Computed values

When tetragonal Fe₃Rh₄Sn (P4/mmm) is calculated with r2SCAN meta-GGA, the rhodium electric field gradient (Vzz) is 2.31 ×10²¹ V/m², the Rh quadrupolar asymmetry parameter ηQ is 0.92, the tin electric field gradient (Vzz) is -2.48 ×10²¹ V/m² and the Sn quadrupolar asymmetry parameter ηQ is 0.00.
When rhombohedral Ag₇BiSe₆ (R3) is calculated with r2SCAN meta-GGA, the 4d-projected electron count per Ag site in the occupied bands is 9.8, the DOS-weighted average of E − EF over occupied Ag 4d states is -3.75 eV, the 6s-projected electron count per Bi site in the occupied bands is 1.9, the DOS-weighted average of E − EF over occupied Bi 6s states is -10.62 eV, the 6p-projected electron count per Bi site in the occupied bands is 2.3 and the 4p-projected electron count per Se site in the occupied bands is 4.7.